Simulation summary

rhombohedral LaScSb₂ [R-3m]; r²SCAN; ratio of the density of states at the Fermi level to its mean on the emptier side 0.30; mean density of states on the emptier side 0.43 per eV per atom
hexagonal BaCuAs [P-6m2]; r²SCAN; ratio of the density of states at the Fermi level to its mean on the emptier side 0.15; mean density of states on the emptier side 0.34 per eV per atom